Simulation summary

- monoclinic H₂CdO₂, biaxially strained by +3% in the (001) plane: DFT-r2SCAN strain normal to the (001) plane -3.881 %
- CeNpN2Te (space group I4mm): DFT-r2SCAN distance to the next valence band of its spin 0.15 eV
- K₃Cu₃Ta₂S₈ (space group C2/c, No. 15): r2SCAN+rVV10 shear modulus 11.1 GPa, Young's modulus 28.3 GPa, Poisson ratio 0.28, density 3.93 g/cm³, hydrostatic bulk modulus 17.4 GPa, universal anisotropy index 3.0
- Ba₂Cr₄GeSe₁₀ (space group P-1, No. 2): r2SCAN+rVV10 volume 24.2 Å³/atom
- Cd₂GeSiP₄ (space group I-4, No. 82): DFT-r2SCAN (remark: signs depend on the cell's orientation) second-harmonic coefficient (d14) 99.1 pm/V, second-harmonic coefficient (d31) -13.8 pm/V
- ScMgCu₄Sn₂ (space group P4/mmm, No. 123): DFT-r2SCAN absorption of a small sphere in water (400 to 700 nm) 12 μm²/μm³, absorption of a small sphere in water (700 to 1350 nm) 3.6 μm²/μm³
- 3C-SiC (110) covered by ErGa₃: r2SCAN with HSE06 band edges (remark: this method failed its lab check; 4f levels left out) electron barrier 0.65 eV, hole barrier 1.58 eV
- Nb₁₁Os (space group Immm, No. 71), external pressure of 6 GPa: DFT-HSE06 volume 16.9 Å³/atom